Computed values

LiRaH3 (Pm-3m) by r²SCAN -> atomic volume 13.9 Å^3/atom
VGaF₆ (R3̄, No. 148) by r2SCAN+U -> atomic volume 12.0 Å^3/atom
La6CmO12 (R-3) by r²SCAN -> atomic volume 16.6 Å^3/atom
ZnHg₃S₄ (I4̄2m, No. 121) by r2SCAN+rVV10 -> atomic volume 23.8 Å^3/atom
CuVSi (Pmma, No. 51) by r²SCAN -> atomic volume 12.6 Å^3/atom
Li2LaInO4 (I-42m) by HSEsol -> atomic volume 12.1 Å^3/atom
Y2RhZn (P21/m) by r²SCAN -> atomic volume 22.3 Å^3/atom
Ge3Sc2Se3Te3 (R3m), +2.4% biaxial strain in the (0001) plane by rev-vdW-DF2 -> atomic volume 26.9 Å^3/atom
MgLuNi2P2 (P-3m1) by GGA-PBEsol -> atomic volume 14.9 Å^3/atom
BiRbSTe (R3m, No. 160) by r2SCAN+rVV10 -> atomic volume 33.0 Å^3/atom
CuCd5 (P4/mmm) by GGA-PBEsol -> atomic volume 18.8 Å^3/atom
Mn2TeSe2 (Immm) by r²SCAN -> atomic volume 23.6 Å^3/atom
Sr2Au4ZnAgAl4 (C2/m), at 1 GPa by GGA-PBEsol -> atomic volume 20.2 Å^3/atom
Fe₂SrPN (Cmcm, No. 63) by r²SCAN -> atomic volume 14.5 Å^3/atom
NiCo₂Fe (I4̄m2, No. 119), (001)-plane biaxial strain: -1.6% by r²SCAN -> atomic volume 10.8 Å^3/atom
Al₃InBSb₅ (R3m, No. 160) by r²SCAN -> atomic volume 28.4 Å^3/atom